r2SCAN+U gives CrTi2V3P6O24 in P1, no. 1 an energy above hull of 49 meV/atom and a density of 3.36 g/cm³.